crystal, space group, functional, result
monoclinic Ti6Ir5Zn, "C2/m, No. 12", r2SCAN meta-GGA, volume-specific absorption cross-section σ_abs/V of a small sphere in H₂O (400–700 nm) 9.6 μm²/μm³; volume-specific absorption cross-section σ_abs/V of a small sphere in H₂O (700–1350 nm) 3.0 μm²/μm³
Ba2CaZn3O3S3, R3, LC-ωPBE, Hill-averaged shear modulus GH 30.68 GPa; Hill-averaged Young's modulus 80.06 GPa; frequency of the highest optical mode at Γ in the computed cell 564.2 cm⁻¹; excess enthalpy over a mechanical mixture of P3m1 BaZnOS and P3m1 CaZnOS -4.149 meV atom⁻¹; ν_VRH 0.305; longitudinal wave speed cL in a polycrystal 4.854 km s⁻¹